DFT-r2SCAN run on Ta4Co5As5 in I-4 finished: volume of the conventional unit cell = 443.5 Å³, number of formula units Z = 2, volume per atom = 15.84 Å³
DFT-r2SCAN run on double perovskite Ba₂YSbO₆ finished: unit cell volume = 600.0 Å³, number of formula units Z = 4
rev-vdW-DF2 run on HfTe3 in P21/m finished: unit cell volume = 230.2 Å³, number of formula units Z = 2
DFT-PBEsol run on Nb₆O₃SiC₂ in C2, monoclinic finished: unit-cell volume (Z = 2) = 286.6 Å³, volume per atom = 11.94 Å³